DFT results

Calculations on Ag3TaO4 in C2/c with DFT (r2SCAN) yield an electron occupation of the 4d subshell per silver atom of 9.8, an Ag 4d-band center vs. VBM (occupied states) of -2.74 eV, an electron occupation of the 5d subshell per tantalum atom of 2.6, a Ta 5d-band center vs. VBM (occupied states) of -4.64 eV, an electron occupation of the 2p subshell per oxygen atom of 4.9 and an O 2p-band center vs. VBM (occupied states) of -3.86 eV.

Calculations on F3PS4Sn3 in No. 146 with DFT (r2SCAN) yield a hole effective mass in the ab plane of 2.2 m0 and a hole effective mass along [001] of 1.1 m0.